Computed values

* SrBeSiO7B2 (R3): r2SCAN unit cell volume (hexagonal axes, Z = 3) 457.6 Å³, volume per atom 12.71 Å³
* HfTi4SiN2 (P-6m2): PBEsol unit cell volume 105.7 Å³, number of formula units Z 1
* Co2NbTaSi4 (P-4m2): AM05 cell volume 103.9 Å³, number of formula units Z 1, volume per atom 12.98 Å³
* TiNbRu2 (P4/mmm): PBE volume of the unit cell (4 atoms) 60.93 Å³
* W2VTiN2 (C222_1): PET-OMat-S (machine-learned potential) volume of the unit cell (24 atoms) 285.4 Å³
* Zr4MoN5 (Immm): PBEsol volume of the unit cell (20 atoms) 228.1 Å³
* Hf2CGe (Imm2): MACE-MPA-0 (machine-learned potential) unit cell volume 120.3 Å³, number of atoms in the cell 8
* Mg4Sr2Ba2Si3Ge (I4mm): PET-OMat-S (machine-learned potential) cell volume (24 atoms) 661.4 Å³
* Ga2Al4FeSc2 (I4/mmm): PBEsol volume of the conventional unit cell 304.6 Å³, number of formula units Z 2
* VTaSr4N2O6 (Amm2): r2SCAN unit cell volume (28 atoms) 396.6 Å³
* SnAu2BaS4 (C222_1): r2SCAN+rVV10 unit cell volume (Z = 4) 809.0 Å³
* ThZrSb (I4/mmm): r2SCAN+rVV10 cell volume 323.3 Å³, number of atoms in the cell 12, volume per atom 26.94 Å³